crystal	space group	functional	result
hexagonal TiSrGe<sub>3</sub>	P6<sub>3</sub>/mmc	r²SCAN	formation energy per atom -0.53 eV/atom
CaAl2Si2-type Mg<sub>2</sub>BaAs<sub>2</sub>	-	GGA-PBEsol	atomic volume 26.4 A^3/atom